Formula & Symmetry & Theory & Remark & Result \\
\hline
O32PdSn7Sr16 & Pm, monoclinic & r2SCANh & - & volume of the unit cell (Z = 1) 830.5 Å³ \\
Tm2Te4O11 & C2/c & r2SCANh & - & volume of the unit cell 954.7 Å³; number of formula units Z 4; volume per atom 14.04 Å³ \\
CuRh2Zr3 & P4/mmm, tetragonal & DFT-PBEsol & - & volume of the unit cell 102.5 Å³; number of atoms in the cell 6 \\
YFeNi & Imma & DFT (r2SCAN) & - & volume of the unit cell 193.0 Å³; number of atoms in the cell 12; volume per atom 16.08 Å³ \\
AlSn3Y12 & P4/mmm, tetragonal & BEEF-vdW & - & volume of the unit cell 447.3 Å³; number of atoms in the cell 16 \\
AlBNP & R3m & PBE+D3(BJ) & - & volume of the unit cell (hexagonal axes) 136.3 Å³; number of formula units Z 3 \\
NbO4Si & P2, monoclinic & MACE-MPA-0 (machine-learned potential) & doubtful: it relaxed to a cell whose proportions differ from the given one's by over 8% & volume of the unit cell 328.5 Å³; number of atoms in the cell 18 \\
BIn5P6 & C2/m, monoclinic & PET-OMAD-S (machine-learned potential) & - & volume of the unit cell (24 atoms) 461.2 Å³; volume per atom 19.22 Å³ \\